{"formula": "AlCa3Sb3", "sg": "Pnma", "xc": "r²SCAN+rVV10 and r²SCAN", "electron Frohlich coupling": 0.604, "electron polaron binding [meV]": 15, "electron polaron mass [m_e]": 0.36, "hole Frohlich coupling": 0.569, "hole polaron binding [meV]": 14, "hole polaron mass [m_e]": 0.45}
{"formula": "Y3AsS2", "sg": "P-3m1", "case": "(11-20) slab, film 3.9 angstroms in thickness", "xc": "r2SCAN", "surface energy [J/m²]": 1.19}
{"formula": "K(110) on CaF2(111) (fluorite structure)", "xc": "r²SCAN+rVV10 with HSE06 band edges", "electron barrier [eV]": 1.67}
{"formula": "Ba2CoO6H6", "sg": "P21/c", "xc": "r²SCAN+U", "nearest neighbours (O–H) [Å]": 0.97, "nearest neighbours (Co–O) [Å]": 2.07, "nearest neighbours (Ba–O) [Å]": 2.68}
{"formula": "film of MgI2(0001) on HfGeTe4(010)", "xc": "r²SCAN+rVV10 with HSE06 band edges", "valence offset (film less substrate) [eV]": -2.08, "conduction offset (film less substrate) [eV]": 1.41}
{"formula": "SnScAuS3", "sg": "Cmcm", "case": "T = 300 K", "xc": "r2SCAN", "lattice thermal conductivity within one 100 nm grain (a) [W/(m K)]": 1.4, "lattice thermal conductivity within one 100 nm grain (b) [W/(m K)]": 0.40, "lattice thermal conductivity within one 100 nm grain (c) [W/(m K)]": 1.8}
{"formula": "FeNb2", "sg": "P-3m1", "case": "at the lattice parameters of Nb2Ru", "xc": "HSE12s", "remark": "doubtful: the cell isn't fully relaxed", "calculated band gap [eV]": 0.00}
{"formula": "K2PtRh2O6", "sg": "C2/m", "xc": "r2SCAN", "field gradient Vzz (K) [×10²¹ V/m²]": -3.98, "field gradient's asymmetry (K)": 0.08, "quadrupole coupling size (K) [MHz]": 5.80, "highest NQR line (K) [MHz]": 2.90, "field gradient Vzz (Rh) [×10²¹ V/m²]": -1.69, "field gradient's asymmetry (Rh)": 0.04}